Simulation summary

Task: estimate the r2SCAN+rVV10 result for CaCd2Te3 (Cc).
Answer: lattice thermal conductivity along the most conductive direction at 300 K (BTE, r2SCAN) 0.94 W/mK

As measured, ZnS (F-43m) has a thermal conductivity of 26.6 W/(m K) (sphalerite, single crystal, 273 K).
Task: estimate the r2SCAN+rVV10 result for zinc-blende ZnS (F-43m, no. 216) (temperature: 300).
Answer: lattice thermal conductivity along the most conductive direction at 300 K (BTE, r2SCAN) 38.32 W/mK, mean κ_lat at 300 K with no phonon–isotope scattering (r2SCAN phonon BTE) 44.08 W/mK, proportion of heat-carrying phonon scattering due to four-phonon interactions in an r2SCAN BTE calculation at 300 K 21.0 %, Λ at κ_cum/κL = 0.5 (r2SCAN phonon BTE, 300 K) 302.4 nm, κ_lat along the a axis at 300 K from the phonon Boltzmann equation in r2SCAN 38.32 W/mK and lattice thermal conductivity along the b axis at 300 K (BTE, r2SCAN) 38.32 W/mK

As measured, PtSe2 (P-3m1) has a thermal conductivity of 39.3 W/(m K) (in the basal plane, 119 nm thick flake, from Eg mode, optothermal Raman).
Task: estimate the r2SCAN result for platinum diselenide (PtSe2) (Fd-3m, no. 227) (temperature: 300).
Answer: lattice thermal conductivity along the most conductive direction at 300 K (BTE, r2SCAN) 24.51 W/mK, mean κ_lat at 300 K with no phonon–isotope scattering (r2SCAN phonon BTE) 25.53 W/mK, proportion of heat-carrying phonon scattering due to four-phonon interactions in an r2SCAN BTE calculation at 300 K 5.6 %, Λ at κ_cum/κL = 0.5 (r2SCAN phonon BTE, 300 K) 375.8 nm, κ_lat along the a axis at 300 K from the phonon Boltzmann equation in r2SCAN 24.51 W/mK and lattice thermal conductivity along the b axis at 300 K (BTE, r2SCAN) 24.51 W/mK

Q: What does r2SCAN give for WMoO6 (Pc, no. 7) (temperature: 300)?
A: The lattice thermal conductivity along the most conductive direction at 300 K (BTE, r2SCAN) is 8.62 W/mK, the mean κ_lat at 300 K with no phonon–isotope scattering (r2SCAN phonon BTE) is 6.24 W/mK, the proportion of heat-carrying phonon scattering due to four-phonon interactions in an r2SCAN BTE calculation at 300 K is 6.2 %, the Λ at κ_cum/κL = 0.5 (r2SCAN phonon BTE, 300 K) is 16.3 nm, the κ_lat along the a axis at 300 K from the phonon Boltzmann equation in r2SCAN is 8.62 W/mK and the lattice thermal conductivity along the b axis at 300 K (BTE, r2SCAN) is 5.18 W/mK.

Q: What does r2SCAN give for BaAg2SnS4 (I222, no. 23)?
A: The lattice thermal conductivity along the most conductive direction at 300 K (BTE, r2SCAN) is 0.81 W/mK.

Task: estimate the r2SCAN+rVV10 result for Cu2In2TeS3 (C2).
Answer: lattice thermal conductivity along the most conductive direction at 300 K (BTE, r2SCAN) 6.87 W/mK

Q: What does r2SCAN give for Ag2BeGeTe4 (I-4, no. 82) (temperature: 300)?
A: The lattice thermal conductivity along the most conductive direction at 300 K (BTE, r2SCAN) is 1.80 W/mK, the mean κ_lat at 300 K with no phonon–isotope scattering (r2SCAN phonon BTE) is 1.72 W/mK, the proportion of heat-carrying phonon scattering due to four-phonon interactions in an r2SCAN BTE calculation at 300 K is 20.6 %, the Λ at κ_cum/κL = 0.5 (r2SCAN phonon BTE, 300 K) is 62.7 nm, the κ_lat along the a axis at 300 K from the phonon Boltzmann equation in r2SCAN is 1.80 W/mK and the lattice thermal conductivity along the b axis at 300 K (BTE, r2SCAN) is 1.80 W/mK.

Task: estimate the r2SCAN result for α-gallium oxide.
Answer: lattice thermal conductivity along the most conductive direction at 300 K (BTE, r2SCAN) 16.86 W/mK and r2SCAN gain in phonon thermal conductivity at 300 K with all elements monoisotopic 0.8 %

Q: What does r2SCAN give for TlCuHfS3 (Cmcm, no. 63) (temperature: 300)?
A: The lattice thermal conductivity along the most conductive direction at 300 K (BTE, r2SCAN) is 2.18 W/mK, the mean κ_lat at 300 K with no phonon–isotope scattering (r2SCAN phonon BTE) is 1.51 W/mK, the proportion of heat-carrying phonon scattering due to four-phonon interactions in an r2SCAN BTE calculation at 300 K is 24.0 %, the Λ at κ_cum/κL = 0.5 (r2SCAN phonon BTE, 300 K) is 5.9 nm, the κ_lat along the a axis at 300 K from the phonon Boltzmann equation in r2SCAN is 2.18 W/mK and the lattice thermal conductivity along the b axis at 300 K (BTE, r2SCAN) is 0.37 W/mK.

Task: estimate the r2SCAN result for MgZnSeS (P3m1, no. 156).
Answer: lattice thermal conductivity along the most conductive direction at 300 K (BTE, r2SCAN) 18.91 W/mK and r2SCAN gain in phonon thermal conductivity at 300 K with all elements monoisotopic 5.0 %

Q: What does r2SCAN give for TlInS2-III (P63/mmc) (temperature: 300)?
A: The lattice thermal conductivity along the most conductive direction at 300 K (BTE, r2SCAN) is 1.41 W/mK, the mean κ_lat at 300 K with no phonon–isotope scattering (r2SCAN phonon BTE) is 1.25 W/mK, the proportion of heat-carrying phonon scattering due to four-phonon interactions in an r2SCAN BTE calculation at 300 K is 18.1 %, the Λ at κ_cum/κL = 0.5 (r2SCAN phonon BTE, 300 K) is 4.3 nm, the κ_lat along the a axis at 300 K from the phonon Boltzmann equation in r2SCAN is 1.41 W/mK and the lattice thermal conductivity along the b axis at 300 K (BTE, r2SCAN) is 1.41 W/mK.

Q: What does r2SCAN give for La3RhO6 (R-3, no. 148)?
A: The lattice thermal conductivity along the most conductive direction at 300 K (BTE, r2SCAN) is 6.18 W/mK.

Q: What does r2SCAN+rVV10 give for NaTlGa2Te3 (C2/m, no. 12) (temperature: 300)?
A: The lattice thermal conductivity along the most conductive direction at 300 K (BTE, r2SCAN) is 0.79 W/mK, the mean κ_lat at 300 K with no phonon–isotope scattering (r2SCAN phonon BTE) is 0.65 W/mK, the proportion of heat-carrying phonon scattering due to four-phonon interactions in an r2SCAN BTE calculation at 300 K is 17.5 %, the Λ at κ_cum/κL = 0.5 (r2SCAN phonon BTE, 300 K) is 9.2 nm, the κ_lat along the a axis at 300 K from the phonon Boltzmann equation in r2SCAN is 0.69 W/mK and the lattice thermal conductivity along the b axis at 300 K (BTE, r2SCAN) is 0.59 W/mK.

Q: What does r2SCAN give for LuPaO4 (P4/mmm)?
A: The lattice thermal conductivity along the most conductive direction at 300 K (BTE, r2SCAN) is 10.91 W/mK.

Q: What does r2SCAN give for CdIn2GeN4 (Pmn21, no. 31) (temperature: 300)?
A: The lattice thermal conductivity along the most conductive direction at 300 K (BTE, r2SCAN) is 30.60 W/mK, the mean κ_lat at 300 K with no phonon–isotope scattering (r2SCAN phonon BTE) is 30.33 W/mK, the proportion of heat-carrying phonon scattering due to four-phonon interactions in an r2SCAN BTE calculation at 300 K is 4.9 %, the Λ at κ_cum/κL = 0.5 (r2SCAN phonon BTE, 300 K) is 292.1 nm, the κ_lat along the a axis at 300 K from the phonon Boltzmann equation in r2SCAN is 30.60 W/mK and the lattice thermal conductivity along the b axis at 300 K (BTE, r2SCAN) is 26.36 W/mK.

Task: estimate the r2SCAN+rVV10 result for Sn3SeS2 (Pnma) (temperature: 300).
Answer: lattice thermal conductivity along the most conductive direction at 300 K (BTE, r2SCAN) 2.52 W/mK, mean κ_lat at 300 K with no phonon–isotope scattering (r2SCAN phonon BTE) 1.68 W/mK, proportion of heat-carrying phonon scattering due to four-phonon interactions in an r2SCAN BTE calculation at 300 K 8.6 %, Λ at κ_cum/κL = 0.5 (r2SCAN phonon BTE, 300 K) 23.2 nm, κ_lat along the a axis at 300 K from the phonon Boltzmann equation in r2SCAN 1.11 W/mK and lattice thermal conductivity along the b axis at 300 K (BTE, r2SCAN) 2.52 W/mK

Task: estimate the r2SCAN result for HfTi3O8 (P-1, no. 2).
Answer: lattice thermal conductivity along the most conductive direction at 300 K (BTE, r2SCAN) 4.11 W/mK

Q: What does r2SCAN+rVV10 give for Bi2SeS2 (Pnma, no. 62) (temperature: 300)?
A: The lattice thermal conductivity along the most conductive direction at 300 K (BTE, r2SCAN) is 2.02 W/mK, the mean κ_lat at 300 K with no phonon–isotope scattering (r2SCAN phonon BTE) is 1.22 W/mK, the proportion of heat-carrying phonon scattering due to four-phonon interactions in an r2SCAN BTE calculation at 300 K is 9.8 % and the Λ at κ_cum/κL = 0.5 (r2SCAN phonon BTE, 300 K) is 17.6 nm.

In the lab, Ga0.8In0.2Sb (alloy, F-43m) shows a thermal conductivity of 0.068 W/(cm K), or 6.8 W/(m K) (polycrystal, 300 K).
Q: What does r2SCAN give for InGa4Sb5 (Imm2, no. 44) (temperature: 300)?
A: The lattice thermal conductivity along the most conductive direction at 300 K (BTE, r2SCAN) is 18.94 W/mK, the mean κ_lat at 300 K with no phonon–isotope scattering (r2SCAN phonon BTE) is 16.38 W/mK, the proportion of heat-carrying phonon scattering due to four-phonon interactions in an r2SCAN BTE calculation at 300 K is 14.1 %, the Λ at κ_cum/κL = 0.5 (r2SCAN phonon BTE, 300 K) is 358.5 nm, the κ_lat along the a axis at 300 K from the phonon Boltzmann equation in r2SCAN is 18.94 W/mK and the lattice thermal conductivity along the b axis at 300 K (BTE, r2SCAN) is 14.12 W/mK.

Task: estimate the r2SCAN result for Te2O5 (P21).
Answer: lattice thermal conductivity along the most conductive direction at 300 K (BTE, r2SCAN) 9.05 W/mK

Q: What does r2SCAN give for BaTaNbSe4 (Pbcm) (temperature: 300)?
A: The lattice thermal conductivity along the most conductive direction at 300 K (BTE, r2SCAN) is 4.80 W/mK, the mean κ_lat at 300 K with no phonon–isotope scattering (r2SCAN phonon BTE) is 3.73 W/mK, the proportion of heat-carrying phonon scattering due to four-phonon interactions in an r2SCAN BTE calculation at 300 K is 3.8 %, the Λ at κ_cum/κL = 0.5 (r2SCAN phonon BTE, 300 K) is 61.4 nm, the κ_lat along the a axis at 300 K from the phonon Boltzmann equation in r2SCAN is 4.80 W/mK and the lattice thermal conductivity along the b axis at 300 K (BTE, r2SCAN) is 1.90 W/mK.

Q: What does r2SCAN give for Mg2Mn(CN2)3 (P-3m1, no. 164) (temperature: 300) (remark: without scattering by spins)?
A: The lattice thermal conductivity along the most conductive direction at 300 K (BTE, r2SCAN) is 13.43 W/mK, the mean κ_lat at 300 K with no phonon–isotope scattering (r2SCAN phonon BTE) is 12.38 W/mK, the κ_lat along the a axis at 300 K from the phonon Boltzmann equation in r2SCAN is 13.43 W/mK and the lattice thermal conductivity along the b axis at 300 K (BTE, r2SCAN) is 13.43 W/mK.

Q: What does r2SCAN give for CsCuGeSe3 (P2221)?
A: The lattice thermal conductivity along the most conductive direction at 300 K (BTE, r2SCAN) is 1.53 W/mK.

Task: estimate the r2SCAN result for orthorhombic Y2TiO5 (Pnma) (temperature: 300).
Answer: lattice thermal conductivity along the most conductive direction at 300 K (BTE, r2SCAN) 10.45 W/mK, mean κ_lat at 300 K with no phonon–isotope scattering (r2SCAN phonon BTE) 7.74 W/mK, proportion of heat-carrying phonon scattering due to four-phonon interactions in an r2SCAN BTE calculation at 300 K 2.9 %, Λ at κ_cum/κL = 0.5 (r2SCAN phonon BTE, 300 K) 55.3 nm, κ_lat along the a axis at 300 K from the phonon Boltzmann equation in r2SCAN 6.25 W/mK and lattice thermal conductivity along the b axis at 300 K (BTE, r2SCAN) 10.45 W/mK